DFT results

* SiS2-type BeI2: MACE-MPA-0+D3(BJ) (machine-learned potential) volume of the unit cell (Z = 4) 385.8 Å³